Calculated properties

| Compound | Functional | Remark | Static permittivity of the film along the normal |
|---|---|---|---|
| film of HfSiO₄(101) on IrO₂(100) | r2SCAN+rVV10 | this method missed its lab check | 11.6 |